First-principles data

Compound; Symmetry; System; Method; Remark; Result
RbLuPo₂; R3̄m; -; r²SCAN+rVV10; -; "⟨q_Bader⟩(Rb) 0.76 e; ⟨q_Bader⟩(Lu) 1.77 e; ⟨q_Bader⟩(Po) -1.26 e"
LaAgZnAs2; P3m1; holes; r²SCAN with spin–orbit coupling; The undoped crystal's own electrons and holes change the coefficient by 10 μV/K or more up to 10¹⁸ per cm³ at 600 K and up to 10¹⁹ at 900 K, and the second set's often at heavier doping and lower temperature too. Those values hang on the gap, and on giving electrons and holes the same relaxation time. r2SCAN usually makes a gap too narrow. HSE06 gives these bands a gap of 0.71 eV; "maximum S²σ/τ at 300 K 8.6 ×10¹⁰ W/(m K² s); maximum S²σ/τ at 600 K 30 ×10¹⁰ W/(m K² s); maximum S²σ/τ at 900 K 59 ×10¹⁰ W/(m K² s)"
PbPdF₄; I4/mcm; electrons; r²SCAN with spin–orbit coupling; The undoped crystal's own electrons and holes change the coefficient by 10 μV/K or more up to 10¹⁸ per cm³ at 900 K, and the second set's often at heavier doping and lower temperature too. Those values hang on the gap, and on giving electrons and holes the same relaxation time. r2SCAN usually makes a gap too narrow. HSE06 gives these bands a gap of 2.87 eV; "maximum S²σ/τ at 300 K 5.6 ×10¹⁰ W/(m K² s); maximum S²σ/τ at 600 K 17 ×10¹⁰ W/(m K² s); maximum S²σ/τ at 900 K 28 ×10¹⁰ W/(m K² s)"
Rb₂MnI₅; I4mm; -; r²SCAN+U+rVV10; -; "valence-band effective DOS at 300 K 2.9e+19 cm⁻³; separation of the two highest valence bands in the VBM spin channel 0.00 eV; depth of the opposite-spin valence-band top below the VBM 0.25 eV"
Al₀.₄₃₇₅Ga₀.₅₆₂₅N/Al₀.₆₈₇₅Ga₀.₃₁₂₅N heterojunction on AlN(0001); -; -; HSE06 with spin–orbit coupling; -; "conduction band step from the first layer to the second layer 0.346 eV; computed band gap E_g of the first layer 4.26 eV; computed band gap E_g of the second layer 4.80 eV"
Ca₂TaIr₄Ga₃; P4̄m2; -; r2SCAN meta-GGA; -; density of states at the Fermi level with spin-orbit coupling 0.41 per eV per atom
anti-Ruddlesden-Popper Ca₄Sb₂O; I4/mmm; -; HSE06 with spin–orbit coupling; -; carrier concentration n = p in the undoped material at 900 K 6.8e+15 cm⁻³
BaAgSF; P4/nmm; -; AM05; -; "computed maximum gap around the Fermi energy 1.384 eV; computed HOMO-LUMO gap 1.384 eV"
Sc₂S₂Te; Immm; (100) plane strained biaxially by +4.5%, remaining dimensions unchanged; HSE06 hybrid DFT; -; computed E_g (direct) 2.188 eV
CdTc₂O₈; P3̄m1; -; r²SCAN+rVV10; -; cell volume per atom 14.8 Å^3/atom
ScNbP; Pnma; -; r2SCAN meta-GGA; -; "electric field gradient V_zz at Sc 0.57 ×10²¹ V/m²; η of the EFG at Sc 0.92; absolute value of the nuclear quadrupole coupling constant of scandium 3.02 MHz; highest nuclear quadrupole resonance frequency of scandium 0.588 MHz; electric field gradient V_zz at Nb -2.08 ×10²¹ V/m²; η of the EFG at Nb 0.40"
USb; Fm-3m; (001) surface, 12.2 Å film; PBEsol+SOC; -; "mean density of states in a window of roughly ±0.2 eV centred on E_F 2.913 states/eV per atom; highest spin magnetic moment among all atomic sites 2.142 Bohr magnetons; maximum absolute local orbital moment 2.851 Bohr magnetons"
CsNaTiO₃; Cmcm; point defect Hᵢ, defect formation energy minimized over growth conditions; r²SCAN with HSE06 band edges; -; formation energy with the Fermi level at midgap 1.00 eV
Ca₂ZrTiSi₂O₁₀; P1̄; point defect v_O, Wyck. 2i, x/a = 0.27, y/b = 0.39, z/c = 0.11; r²SCAN with HSE06 band edges; further charges may be stable; "ε(+2/+1) − E_v 3.79 eV; E_c − ε(+2/+1) 1.23 eV"
DyInI₃Cl; P2₁/c; -; r²SCAN+rVV10; -; "dn_avg/dP 94.23 10⁻³ per GPa; highest photoelastic stress coefficient 74.42 per TPa; largest longitudinal-mode acousto-optic figure of merit 234.10 10⁻¹⁵ s³/kg; maximum Brillouin figure of merit n⁷p²/(ρv) 2056.8 10⁻⁹ m² s/kg"
ZnGdPtGe₂; I4̄m2; -; DFT (PBEsol); -; wavenumber of the lowest-lying optical phonon at the Brillouin zone centre (negative if imaginary) 20.16 cm⁻¹
ScMgHf₂N; P4/mmm; -; r2SCAN meta-GGA; -; "Sc 3d PDOS at E_F (states/eV/Sc atom) 0.58; Hf 5d PDOS at E_F (states/eV/Hf atom) 0.73; N 2p PDOS at E_F (states/eV/N atom) 0.057"
CdZn₄O₅; R3m; (0001) plane strained biaxially by +3%, remaining dimensions unchanged; r2SCAN meta-GGA; -; wavenumber of the lowest-lying optical phonon at the Brillouin zone centre (negative if imaginary) 44.11 cm⁻¹
Bi₆TeO₁₂; R3̄; point defect Teᵢ; HSE06 hybrid DFT; -; "ε(+6/+4) − E_v 1.48 eV; E_c − ε(+6/+4) 2.05 eV; ε(+4/+2) − E_v 1.61 eV; E_c − ε(+4/+2) 1.92 eV"
InAsSe₃; Cmc2₁; point defect Se_As, defect formation energy minimized over growth conditions; r²SCAN+rVV10 with HSE06 band edges; further charges may be stable; "formation energy (charge +1, Fermi level at VBM) 0.35 eV; formation energy (charge 0, Fermi level at VBM) 0.97 eV; formation energy (charge -1, Fermi level at VBM) 1.60 eV"
V₃S₄; P6₃/m; 600 K; r2SCAN meta-GGA; -; "median velocity of phonons carrying heat along the best-conducting direction 2.6 km/s; median lifetime of the phonons responsible for heat conduction along the easiest heat-flow direction 5.7 ps"
HfNi2Rh; P4/mmm; -; r2SCAN meta-GGA; -; cell volume per atom 13.5 Å^3/atom
HfZrGe₂; Pmc2₁; -; r2SCAN meta-GGA; -; density of states at the Fermi level with spin-orbit coupling 0.15 per eV per atom
monoclinic HfO₂; -; (v_O–Zr_Hf) defect complex; HSE06 hybrid DFT; shallow levels aren't counted; "maximum stable charge 2 e; most negative stable charge state -2 e"
Nb₄Co₃; P6/mmm; -; PET-OMat-S (machine-learned potential); -; ΔH_f -0.12 eV atom⁻¹
hexagonal La₂O₃; -; interstitial H diffusion, q = -1; RPA+ on r²SCAN's orbitals; this method missed its lab check; (0 0 1) in-plane migration barrier 1.36 eV
Cd₆ZrO₈; Fm3̄m; -; MACE-MPA-0 (machine-learned potential); without LO-TO splitting; top zone-centre optical mode 553 cm⁻¹
Ti₃HfCN₃; Pm3̄m; point defect Zr_Hf, 1/4 substitution; HSE06 hybrid DFT; -; mean density of states in a window of roughly ±0.4 eV centred on E_F 0.311 states/eV per atom
Ca₆In₂NSe; Fm3̄m; -; r²SCAN+rVV10; -; computed direct band gap 0.29 eV
AgCrHfSe4; Imma; -; r²SCAN shifted to the HSE06 gap; -; "computed onset–gap separation (E_onset − E_gap) 0.11 eV; direct-transition absorption onset at α = 10 × 10⁴ cm⁻¹ 1.79 eV; absorption coefficient at 589 nm from direct transitions 15 per μm; maximum theoretical PV efficiency for a 0.5-micrometer-thick absorber (direct absorption only) 30.1 %"
Hf₃C; Immm; -; rev-vdW-DF2; -; magnetic moment 0.00 Bohr magnetons per atom
BaAsS₂; P2₁/c; -; HSE06 hybrid DFT; -; "computed direct band gap 2.08 eV; computed E_g (with SOC) 1.99 eV"